Calculated properties

With r2SCAN+rVV10, we obtain for Rb$_2$TcIBr$_5$ (space group I4mm) an unsigned on-site spin magnetic moment (Tc, w/ SOC) of 2.20 Bohr magnetons. With r2SCAN+rVV10 shifted to the HSE06 gap, we obtain for Tl$_3$NpSb$_2$Te$_6$ (space group C2/m) a n(589 nm) at 11° from the a axis of 5.63, a n (λ = 589 nm, E at 17° to b) of 5.99 and an index of refraction at 589 nm for light polarized 20° from the c-axis of 6.06. With r2SCAN meta-GGA, we obtain for the Zr-Ru-Ir compound Zr$_3$Ru$_2$Ir (space group P4/mmm) an ε′(633 nm) of 1.2 and an ε$_2$ at 633 nm of 18. With r2SCAN+rVV10, we obtain for KTl$_3$Br$_4$ (potassium thallium bromide) (space group Cmmm) a nearest-neighbour bond length d(K–Br) of 3.26 angstrom and a nearest-neighbour bond length d(Tl–Br) of 3.29 angstrom. With r2SCAN meta-GGA, we obtain for Sr$_2$Ir$_2$O$_7$ (strontium iridium oxide) (space group Fd$\bar{3}$m) an iridium site moment of 0.19 Bohr magnetons. With r2SCAN+rVV10 with HSE06 band edges, we obtain for the β-K$_2$SO$_4$(001)/monoclinic TaON(11$\bar{1}$) interface a valence band offset (K$_2$SO$_4$ relative to TaON) of -1.44 eV and a conduction band offset (K$_2$SO$_4$ relative to TaON) of 3.07 eV. With r2SCAN meta-GGA, we obtain for the Rb-Sn compound RbSn (space group I4$_1$/acd) a distance between nearest tin atoms of 2.96 angstrom and a nearest-neighbour bond length d(Rb–Sn) of 3.86 angstrom. Calculations on In$_2$GaTeSe$_2$ (space group P3m1) (+1.6% [11$\bar{2}$0] uniaxial strain, lateral dimensions fixed) with r2SCAN+D3(BJ) yield a minimum optical phonon frequency ω$_{min}$ at the Γ point (imaginary modes negative) of 13.14 cm⁻¹.